According to r2SCAN, TiFe2B4 in Immm has a density of states at the Fermi level of 0.33 per eV per atom. According to r2SCAN, Zn$_{6}$RhMg$_{12}$ in R$\bar{3}$ has a density of states at the Fermi level of 0.32 per eV per atom. According to r2SCAN, Ni$_{8}$Si$_{2}$B in C2/m has a density of states at the Fermi level of 0.59 per eV per atom. At the r2SCAN level, IrLaCa$_{2}$O$_{6}$ in P2$_{1}$/c shows a density of states at the Fermi level of 0.062 per eV per atom. At the r2SCAN level, Au$_{2}$RuY$_{3}$ in P4/mmm shows a density of states at the Fermi level of 0.56 per eV per atom. According to r2SCAN, PtCoB in Fdd2 has a density of states at the Fermi level of 0.51 per eV per atom. At the r2SCAN level, CaMg2Pd2 in I4/mmm shows a density of states at the Fermi level of 0.34 per eV per atom. According to r2SCAN+U, ReMnSr$_{2}$O$_{6}$ double perovskite has a density of states at the Fermi level of 0.17 per eV per atom.